First-principles data

Q: What does DFT (r2SCAN) give for Sc4Pd2PtAu in R-3m?
A: The lightness (L*) is 71, the CIE a* is 9, the b* is 30 and the chroma C* is 31.

Task: estimate the DFT (r2SCAN) result for TiPt2Cu in Pmmn.
Answer: mean atomic volume 14.3 Å³/atom

Task: estimate the DFT (r2SCAN) result for ScZr2Au3 in Cmmm, no. 65.
Answer: elastic stiffness constant C11 190 GPa, elastic stiffness constant C12 97.8 GPa, elastic stiffness constant C13 105 GPa, elastic stiffness constant C22 177 GPa, elastic stiffness constant C23 113 GPa and elastic stiffness constant C33 174 GPa

Q: What does DFT (r2SCAN) give for Fe6NiPd5 in Immm, no. 71?
A: The ΔHf is -0.10 eV per atom.

Task: estimate the DFT (r2SCAN) result for Y3Nb3Ru10B4 in Amm2, no. 38.
Answer: Y 4d partial density of states at the Fermi level per eV per Y atom 0.34, Nb 4d partial density of states at the Fermi level per eV per Nb atom 0.46, Ru 4d partial density of states at the Fermi level per eV per Ru atom 0.54 and B 2p partial density of states at the Fermi level per eV per B atom 0.23

Task: estimate the BEEF-vdW result for V3IrNi3Si5 in R3m.
Answer: mean density of states in a window of roughly ±0.4 eV centred on EF 0.588 states/eV per atom, spin polarisation near the Fermi level 0.63 % and largest local magnetic moment (spin contribution) 0.564 Bohr magnetons

Task: estimate the DFT (r2SCAN) result for Pt2Ag5Au4 in P2/m, no. 10.
Answer: small-sphere absorption in water over the 400–700 nm range 22 μm²/μm³ and small-sphere absorption in water over the 700–1350 nm range 4.4 μm²/μm³

Task: estimate the DFT (r2SCAN) result for Hf3Pd2AuAl3 in P-62m.
Answer: reflectance at a wavelength of 450 nm 59 %, reflectance at a wavelength of 550 nm 53 %, reflectance at a wavelength of 633 nm 55 % and reflectance at a wavelength of 650 nm 55 %